LiNbO3-type ZnTiO3 in R3c by r2SCAN => hole Frohlich coupling 3.27, hole polaron binding 273 meV, hole polaron mass 5.6 m_e, mean longitudinal polar phonon 80 meV
Ba5P4 in Cmce by r2SCAN+rVV10 and r2SCAN => hole Frohlich coupling 1.73, hole polaron binding 42 meV, hole polaron mass 1.1 m_e, mean longitudinal polar phonon 23 meV
Ca3YRhO6 in R-3c by r2SCAN => hole Frohlich coupling 4.71, hole polaron binding 291 meV, hole polaron mass 14 m_e, mean longitudinal polar phonon 58 meV
BaLa4Si3O13 in P63 by r2SCAN => hole Frohlich coupling 8.07, mean longitudinal polar phonon 45 meV